Simulation summary

compound; space group; theory; result; experimental value
NbZrC2; R-3m, rhombohedral; r²SCAN; "energy above hull 0.0 meV/atom; cohesive energy 7.68 eV/atom; states at Fermi level 0.31 per eV per atom; unenhanced Sommerfeld coefficient 2.92 mJ/(mol K²); density 7.16 g/cm³"; -
MoWV2; Fm-3m, cubic; r²SCAN; "energy above hull 10 meV/atom; cohesive energy 5.84 eV/atom; states at Fermi level 0.72 per eV per atom; unenhanced Sommerfeld coefficient 6.80 mJ/(mol K²); density 11.04 g/cm³; formation energy with spin-orbit coupling -0.095 eV/atom"; -
Hg2CdZnS4; I-42m; r²SCAN; "vibrational entropy (50 K) 66.4 J/(mol K); vibrational entropy (100 K) 133.6 J/(mol K); vibrational entropy (200 K) 236.8 J/(mol K); vibrational entropy (298 K) 308.8 J/(mol K); vibrational entropy (600 K) 442.4 J/(mol K); vibrational entropy (1000 K) 543.2 J/(mol K)"; -
Co5Cr; P-62m, hexagonal; PBEsol+DMFT; electronic heat capacity coefficient γ 40.932 mJ/(mol K²); -
ZnMnCaP; P4/nmm, tetragonal; r²SCAN; "energy above hull 138 meV/atom; cohesive energy 3.18 eV/atom; states at Fermi level 0.47 per eV per atom; unenhanced Sommerfeld coefficient 4.48 mJ/(mol K²); density 3.96 g/cm³"; -
NbZrHf2O; P4/mmm, tetragonal; r²SCAN; "energy above hull 92 meV/atom; cohesive energy 6.63 eV/atom; states at Fermi level 0.52 per eV per atom; unenhanced Sommerfeld coefficient 6.10 mJ/(mol K²); density 10.45 g/cm³; formation energy with spin-orbit coupling -1.096 eV/atom"; -
L21 AlCo2Zr; -; PBEsol+DMFT; electronic heat capacity coefficient γ 21.764 mJ/(mol K²); -
arsenic(V) oxide (As2O5); C2/c, monoclinic; a learned potential, harmonic, on a structure that the potential relaxed and DFT didn't; "ratio of the lowest phonon gap's upper edge to its lower (1 if there is no gap) by a learned potential 1.15; zero-point energy by a learned potential 87.3 meV per atom; vibrational entropy at 298 K by a learned potential 102.2 J/(mol K)"; As2O5 (orthorhombic, P212121): standard entropy 105.4 J/(mol K) (298.15 K)